[r²SCAN] MoRu7 [P-6m2], neutral molybdenum vacancy (V_Mo), Mo-rich limit: unrelaxed defect formation energy = 3.97 eV
[r²SCAN] lithium borocarbide (LiBC) [P63/mmc], neutral carbon vacancy (V_C), C-rich limit: unrelaxed defect formation energy = 4.72 eV, change in total magnetization = 0.0 Bohr magnetons
[r²SCAN] NZP-type calcium titanium phosphate, neutral phosphorus vacancy (V_P), P-rich limit: unrelaxed defect formation energy = 16.82 eV, change in total magnetization = 1 Bohr magnetons
[r²SCAN] β-bismuth tetratitanate, neutral bismuth vacancy (V_Bi), Bi-rich limit: unrelaxed defect formation energy = 8.64 eV, change in total magnetization = 1 Bohr magnetons
[r²SCAN] Ca2ZnN2 [I4/mmm], neutral Ca vacancy, Ca-rich: unrelaxed defect formation energy = 6.54 eV
[r²SCAN] SrMgSn [Pnma], neutral tin vacancy (V_Sn), Sn-rich limit: unrelaxed defect formation energy = 3.23 eV
[r²SCAN] U3Ir3Sb4 [I-43d], neutral iridium vacancy (V_Ir), Ir-rich limit (remark: Another defect let the crystal relax to a form that is 4 meV per atom lower, so the crystal may be unstable, though in a metal so small a gain may come from the sampling of k-points): unrelaxed defect formation energy = 1.05 eV
[r2SCAN+rVV10] In(TeO3)Cl [P21/c], neutral In vacancy, In-rich: unrelaxed defect formation energy = 10.06 eV, change in total magnetization = 1 Bohr magnetons